{"formula": "BiBr6Li2Rb", "sg": "R-3", "xc": "r²SCAN", "unit cell volume (hexagonal axes) [Å³]": 1059, "number of atoms in the cell": 30}
{"formula": "HfZrMoGa", "sg": "P4mm", "xc": "HISS", "unit cell volume (Z = 1) [Å³]": 74.45, "volume per atom [Å³]": 18.61}
{"formula": "YIn3S6", "sg": "R3", "xc": "r²SCAN", "unit cell volume (hexagonal axes, 30 atoms) [Å³]": 693.9}
{"formula": "MoSe2", "sg": "R-3m", "xc": "LDA", "unit cell volume (hexagonal axes, Z = 6) [Å³]": 346.4, "volume per atom [Å³]": 19.24}